Computed values

LDA predicts that Cu2SiS3 (Cm) (remark: doubtful: it includes the strain energy of another functional's geometry) has a total energy with respect to the Cc-ordered phase of 116.4 meV per atom.